{"compound": "La6MnSn2S14", "space_group": "P3", "method": "r²SCAN", "r.m.s. amplitude of thermal vibration of La along the c-axis at T = 298 K [angstrom]": 0.102, "rms vibrational amplitude of lanthanum in a direction perpendicular to c at 298 K [angstrom]": 0.089, "r.m.s. amplitude of thermal vibration of Mn along the c-axis at T = 298 K [angstrom]": 0.133, "rms vibrational amplitude of manganese in a direction perpendicular to c at 298 K [angstrom]": 0.100, "r.m.s. amplitude of thermal vibration of Sn along the c-axis at T = 298 K [angstrom]": 0.079, "rms vibrational amplitude of tin in a direction perpendicular to c at 298 K [angstrom]": 0.101}
{"compound": "Ba₆TeSe₅", "space_group": "C2/m, #12", "method": "r2SCAN+rVV10", "rms displacement of Se along the a axis at 298 K [angstrom]": 0.111, "u_rms(Se) along b at 298 K [angstrom]": 0.111, "r.m.s. amplitude of thermal vibration of Se along the c-axis at T = 298 K [angstrom]": 0.111}
{"compound": "barium lanthanum ruthenium oxide (Ba₂LaRuO₆)", "space_group": "C2/m, #12", "method": "r²SCAN", "rms displacement of Ru along the a axis at 298 K [angstrom]": 0.061, "u_rms(Ru) along b at 298 K [angstrom]": 0.059, "r.m.s. amplitude of thermal vibration of Ru along the c-axis at T = 298 K [angstrom]": 0.058, "rms displacement of O along the a axis at 298 K [angstrom]": 0.114, "u_rms(O) along b at 298 K [angstrom]": 0.121, "r.m.s. amplitude of thermal vibration of O along the c-axis at T = 298 K [angstrom]": 0.112}
{"compound": "Sr2AlVO5", "space_group": "Ima2", "method": "r2SCAN+U", "rms displacement of Sr along the a axis at 298 K [angstrom]": 0.072, "u_rms(Sr) along b at 298 K [angstrom]": 0.077, "r.m.s. amplitude of thermal vibration of Sr along the c-axis at T = 298 K [angstrom]": 0.083, "rms displacement of Al along the a axis at 298 K [angstrom]": 0.061, "u_rms(Al) along b at 298 K [angstrom]": 0.065, "r.m.s. amplitude of thermal vibration of Al along the c-axis at T = 298 K [angstrom]": 0.065}
{"compound": "silver zinc gallium sulfide (AgZn₂GaS₄)", "space_group": "I-42m, #121", "method": "r²SCAN", "r.m.s. amplitude of thermal vibration of Ag along the c-axis at T = 298 K [angstrom]": 0.149, "rms vibrational amplitude of silver in a direction perpendicular to c at 298 K [angstrom]": 0.140, "r.m.s. amplitude of thermal vibration of Zn along the c-axis at T = 298 K [angstrom]": 0.112, "rms vibrational amplitude of zinc in a direction perpendicular to c at 298 K [angstrom]": 0.109, "r.m.s. amplitude of thermal vibration of Ga along the c-axis at T = 298 K [angstrom]": 0.090, "rms vibrational amplitude of gallium in a direction perpendicular to c at 298 K [angstrom]": 0.096}
{"compound": "zinc manganese chromium sulfide (ZnMnCrS₄)", "space_group": "Imma, #74", "method": "r²SCAN", "rms displacement of Cr along the a axis at 298 K [angstrom]": 0.080, "u_rms(Cr) along b at 298 K [angstrom]": 0.076, "r.m.s. amplitude of thermal vibration of Cr along the c-axis at T = 298 K [angstrom]": 0.082, "rms displacement of S along the a axis at 298 K [angstrom]": 0.088, "u_rms(S) along b at 298 K [angstrom]": 0.086, "r.m.s. amplitude of thermal vibration of S along the c-axis at T = 298 K [angstrom]": 0.090}
{"compound": "anti-CdCl2-type Cs₂O", "space_group": "R-3m, #166", "method": "r2SCAN+rVV10", "r.m.s. amplitude of thermal vibration of Cs along the c-axis at T = 298 K [angstrom]": 0.173, "rms vibrational amplitude of cesium in a direction perpendicular to c at 298 K [angstrom]": 0.168, "r.m.s. amplitude of thermal vibration of O along the c-axis at T = 298 K [angstrom]": 0.245, "rms vibrational amplitude of oxygen in a direction perpendicular to c at 298 K [angstrom]": 0.162}
{"compound": "stannite-type SnCdCu₂Se₄", "method": "r²SCAN", "r.m.s. amplitude of thermal vibration of Cu along the c-axis at T = 298 K [angstrom]": 0.150, "rms vibrational amplitude of copper in a direction perpendicular to c at 298 K [angstrom]": 0.139, "r.m.s. amplitude of thermal vibration of Cd along the c-axis at T = 298 K [angstrom]": 0.136, "rms vibrational amplitude of cadmium in a direction perpendicular to c at 298 K [angstrom]": 0.129, "r.m.s. amplitude of thermal vibration of Sn along the c-axis at T = 298 K [angstrom]": 0.102, "rms vibrational amplitude of tin in a direction perpendicular to c at 298 K [angstrom]": 0.104}
{"compound": "iron aluminum germanide (Fe₆AlGe)", "space_group": "P4/mmm, #123", "method": "r²SCAN", "r.m.s. amplitude of thermal vibration of Fe along the c-axis at T = 298 K [angstrom]": 0.071, "rms vibrational amplitude of iron in a direction perpendicular to c at 298 K [angstrom]": 0.071, "r.m.s. amplitude of thermal vibration of Al along the c-axis at T = 298 K [angstrom]": 0.070, "rms vibrational amplitude of aluminum in a direction perpendicular to c at 298 K [angstrom]": 0.072, "r.m.s. amplitude of thermal vibration of Ge along the c-axis at T = 298 K [angstrom]": 0.070, "rms vibrational amplitude of germanium in a direction perpendicular to c at 298 K [angstrom]": 0.069}
{"compound": "MnPSe₃", "space_group": "C2/m, #12", "method": "r2SCAN+rVV10", "rms displacement of Mn along the a axis at 298 K [angstrom]": 0.118, "u_rms(Mn) along b at 298 K [angstrom]": 0.117, "r.m.s. amplitude of thermal vibration of Mn along the c-axis at T = 298 K [angstrom]": 0.156, "rms displacement of P along the a axis at 298 K [angstrom]": 0.091, "u_rms(P) along b at 298 K [angstrom]": 0.091, "r.m.s. amplitude of thermal vibration of P along the c-axis at T = 298 K [angstrom]": 0.118}
{"compound": "niobium rhodium silicide (NbRhSi)", "space_group": "Pnma, #62", "method": "r²SCAN", "rms displacement of Nb along the a axis at 298 K [angstrom]": 0.055, "u_rms(Nb) along b at 298 K [angstrom]": 0.064, "r.m.s. amplitude of thermal vibration of Nb along the c-axis at T = 298 K [angstrom]": 0.056, "rms displacement of Rh along the a axis at 298 K [angstrom]": 0.054, "u_rms(Rh) along b at 298 K [angstrom]": 0.055, "r.m.s. amplitude of thermal vibration of Rh along the c-axis at T = 298 K [angstrom]": 0.056}
{"compound": "Al₂BaSi₂O₈", "space_group": "C2/c, #15", "method": "r²SCAN", "rms displacement of Si along the a axis at 298 K [angstrom]": 0.075, "u_rms(Si) along b at 298 K [angstrom]": 0.076, "r.m.s. amplitude of thermal vibration of Si along the c-axis at T = 298 K [angstrom]": 0.074, "rms displacement of O along the a axis at 298 K [angstrom]": 0.106, "u_rms(O) along b at 298 K [angstrom]": 0.106, "r.m.s. amplitude of thermal vibration of O along the c-axis at T = 298 K [angstrom]": 0.102}
{"compound": "MnLa₄OSe₆", "space_group": "P6₃mc, #186", "method": "r²SCAN", "r.m.s. amplitude of thermal vibration of La along the c-axis at T = 298 K [angstrom]": 0.097, "rms vibrational amplitude of lanthanum in a direction perpendicular to c at 298 K [angstrom]": 0.119, "r.m.s. amplitude of thermal vibration of Mn along the c-axis at T = 298 K [angstrom]": 0.124, "rms vibrational amplitude of manganese in a direction perpendicular to c at 298 K [angstrom]": 0.122, "r.m.s. amplitude of thermal vibration of O along the c-axis at T = 298 K [angstrom]": 0.094, "rms vibrational amplitude of oxygen in a direction perpendicular to c at 298 K [angstrom]": 0.092}
{"compound": "zinc nickel oxide (ZnNi₄O₈)", "space_group": "R-3m, #166", "method": "r2SCAN+U", "r.m.s. amplitude of thermal vibration of Zn along the c-axis at T = 298 K [angstrom]": 0.063, "rms vibrational amplitude of zinc in a direction perpendicular to c at 298 K [angstrom]": 0.096, "r.m.s. amplitude of thermal vibration of Ni along the c-axis at T = 298 K [angstrom]": 0.072, "rms vibrational amplitude of nickel in a direction perpendicular to c at 298 K [angstrom]": 0.053, "r.m.s. amplitude of thermal vibration of O along the c-axis at T = 298 K [angstrom]": 0.076, "rms vibrational amplitude of oxygen in a direction perpendicular to c at 298 K [angstrom]": 0.067}
{"compound": "MnMg₂AsO₆", "space_group": "P1, #1", "method": "r2SCAN+U", "rms displacement of Mg along the a axis at 298 K [angstrom]": 0.067, "u_rms(Mg) along b at 298 K [angstrom]": 0.067, "r.m.s. amplitude of thermal vibration of Mg along the c-axis at T = 298 K [angstrom]": 0.071, "rms displacement of Mn along the a axis at 298 K [angstrom]": 0.055, "u_rms(Mn) along b at 298 K [angstrom]": 0.058, "r.m.s. amplitude of thermal vibration of Mn along the c-axis at T = 298 K [angstrom]": 0.056}
{"compound": "Ca4Sn3GeN8", "space_group": "R-3m", "method": "r²SCAN", "r.m.s. amplitude of thermal vibration of N along the c-axis at T = 298 K [angstrom]": 0.069, "rms vibrational amplitude of nitrogen in a direction perpendicular to c at 298 K [angstrom]": 0.070}